Q: What does PBEsol+DMFT give for AuCuBr₆ (space group #148)?
A: The long-time d-shell moment in the paramagnet (maximum over sites) is 0.003 Bohr magnetons and the instantaneous d-shell moment (maximum over sites) is 0.239 Bohr magnetons.

Q: What does PBEsol+DMFT give for Pd₂Ni (space group #2)?
A: The long-time d-shell moment in the paramagnet (maximum over sites) is 0.679 Bohr magnetons and the instantaneous d-shell moment (maximum over sites) is 1.064 Bohr magnetons.